Computed values

Compound, Symmetry, Functional, Volume of the unit cell (16 atoms) [Å³], Volume per atom [Å³]
Ag2 Hg1 Se4 Sn1, "I-42m, No. 121", PBEsol, 438.3, 27.40